Computed values

[HSE06] trigonal AlGa₅N₄As₂ (P3m1, trigonal): volume of the conventional unit cell (12 atoms) = 180.4 Å³, volume per atom = 15.03 Å³
[PET-OMat-S+D3(BJ) (machine-learned potential)] rhombohedral BiSbTe₃ (R3m, rhombohedral): volume of the conventional unit cell (hexagonal axes) = 493.3 Å³, number of atoms in the cell = 15
[r2SCAN] Al5P2As2Sb (Imm2): volume of the conventional unit cell = 461.2 Å³, number of formula units Z = 2
[PBEsol] half-Heusler PdZrGe: volume of the conventional unit cell = 225.9 Å³, number of formula units Z = 4
[r2SCAN+rVV10] monoclinic C₂H₅O₃Re (P2₁/c, monoclinic): volume of the conventional unit cell = 459.4 Å³, number of formula units Z = 4
[HSEsol] α-manganese(II) molybdate: volume of the conventional unit cell (48 atoms) = 671.0 Å³
[PET-OMat-S (machine-learned potential)] cubic RhIr₆Ti (Fm3̄m, cubic): volume of the conventional unit cell (32 atoms) = 463.6 Å³
[PBEsol] CoNi2Au3Sn6 (C2/m): volume of the conventional unit cell = 459.0 Å³, number of formula units Z = 2